{"formula": "Cu2KNbS4", "sg": "Ama2", "xc": "DFT (r2SCAN)", "energy above hull [meV/atom]": 0.0, "cohesive energy [eV/atom]": 4.36, "density [g/cm³]": 3.41}
{"formula": "parawollastonite (CaSiO3)", "sg": "P21/c", "xc": "DFT (r2SCAN)", "energy above hull [meV/atom]": 0.0, "cohesive energy [eV/atom]": 6.33, "density [g/cm³]": 2.91, "observed": "density = 2.9 g/cm³ (wollastonite 2M, X-ray density)"}
{"formula": "Cr2O8Tl3", "sg": "R-3m", "xc": "r2SCAN+rVV10", "energy above hull [meV/atom]": 28, "cohesive energy [eV/atom]": 4.40, "density [g/cm³]": 7.07, "formation energy with spin-orbit coupling [eV/atom]": -1.481}
{"formula": "CoMoO6Se", "sg": "P2_12_12", "xc": "r2SCAN+U+rVV10", "energy above hull [meV/atom]": 45, "density [g/cm³]": 4.99}
{"formula": "ordered Rb0.25K0.25Na0.5I", "sg": "P2/m", "xc": "r2SCAN+rVV10", "energy above hull [meV/atom]": 16, "cohesive energy [eV/atom]": 2.80, "density [g/cm³]": 3.62, "formation energy with spin-orbit coupling [eV/atom]": -1.557}
{"formula": "AgBa2Sb", "sg": "Fm-3m", "xc": "r2SCAN+rVV10", "energy above hull [meV/atom]": 48, "cohesive energy [eV/atom]": 3.47, "density [g/cm³]": 5.95, "formation energy with spin-orbit coupling [eV/atom]": -0.861}
{"formula": "Gd2O5PtSr", "sg": "P4/mbm", "xc": "DFT (r2SCAN)", "energy above hull [meV/atom]": 34, "cohesive energy [eV/atom]": 6.17, "density [g/cm³]": 8.94, "formation energy with spin-orbit coupling [eV/atom]": -2.865}
{"formula": "K4YNp3O12", "sg": "Im-3m", "xc": "DFT (r2SCAN)", "energy above hull [meV/atom]": 8, "cohesive energy [eV/atom]": 5.72, "density [g/cm³]": 6.15, "formation energy with spin-orbit coupling [eV/atom]": -3.027}